Calculated properties

| Compound | Space group | Case | Functional | Remark | Result |
|---|---|---|---|---|---|
| CrNiRhPt | Pmmm | - | DFT-r2SCAN | - | formation energy -0.20 eV per atom |
| Y₂Sc₂Sn₂O | I4/mmm | - | DFT-r2SCAN | - | magnetisation 0.12 T; spin polarisation at Fermi level 11 % |
| Ca₂MgAs₂ | Cmc2₁ | Va_{As}, 4a (0, 0.18, 0.75) | r2SCAN+rVV10 with HSE06 band edges | - | emission width at 300 K (electron capture at charge +2) 0.34 eV |
| RbAgSe₄ | P2₁2₁2₁ | - | r2SCAN+rVV10 | - | field gradient Vzz (Rb) -2.43 ×10²¹ V/m²; field gradient's asymmetry (Rb) 0.54; quadrupole coupling size (Rb) 7.84 MHz; highest NQR line (Rb) 4.11 MHz; field gradient Vzz (Ag) -4.78 ×10²¹ V/m²; field gradient's asymmetry (Ag) 0.97 |
| KNa₂AuO₂ | Pnnm | hole-type charge carriers | r2SCAN+SOC | The holes are so heavy that they may hop rather than move in bands, which the calculation assumes | Seebeck coefficient at 600 K (doping 1e+18 per cm³) 826 μV/K; Seebeck coefficient at 600 K (doping 1e+19 per cm³) 628 μV/K; Seebeck coefficient at 600 K (doping 1e+20 per cm³) 429 μV/K; Seebeck coefficient at 600 K (doping 1e+21 per cm³) 229 μV/K |
| zinc oxide (ZnO) | P3m1 | Cu_{Zn}, substituted fraction x = 1/18 | optB88-vdW | - | net spin moment of the cell 1 μB; largest spin moment on one atom 0.548 μB |
| YZr2Ni9 | R-3m | - | N12 | - | formation energy -0.42 eV per atom |
| Rb₆AlSb₃ | P2₁/m | electron carriers | r2SCAN+SOC | The undoped crystal's own electrons and holes change the coefficient by 10 μV/K or more up to 10¹⁸ per cm³ at 900 K, and the second set's often at heavier doping and lower temperature too. Those values hang on the gap, and on giving electrons and holes the same relaxation time. r2SCAN usually makes a gap too narrow. HSE06 gives these bands a gap of 0.89 eV | Seebeck coefficient at 300 K (doping 1e+18 per cm³) -318 μV/K; Seebeck coefficient at 300 K (doping 1e+19 per cm³) -141 μV/K; Seebeck coefficient at 300 K (doping 1e+20 per cm³) -57 μV/K; Seebeck coefficient at 300 K (doping 1e+21 per cm³) -21 μV/K |
| Bi₂ZrO₅ | Pnma | - | DFT-r2SCAN | - | gap slope with pressure -29.7 meV/GPa; computed gap slope with log volume 3.01 eV; computed least direct gap slope with log volume 3.01 eV; hydrostatic bulk modulus 101 GPa |
| SrHfP2O8 | P-3 | - | DFT-HSE06 | - | lowest optical phonon at the zone centre (negative if imaginary) -50.22 cm⁻¹ |
| CaAs₂O₆ | P3̄1m | La_{Ca}, growth conditions most conducive to defect formation | r2SCAN with HSE06 band edges | - | formation energy with Fermi level at valence band top (charge +1) -2.91 eV; formation energy with Fermi level at valence band top (charge -1) 7.52 eV |
| SrZnGaGe2 | I-4m2 | - | DFT-r2SCAN | - | shear modulus 25.5 GPa; Young's modulus 66.7 GPa; Poisson ratio 0.31; density 5.75 g/cm³; hydrostatic bulk modulus 58.4 GPa; universal anisotropy index 0.54 |